First-principles data

Ba2FeNbO6 (space group #123) / PET-OMat-S (machine-learned potential) / volume of the conventional unit cell (Z = 1) 139.8 Å³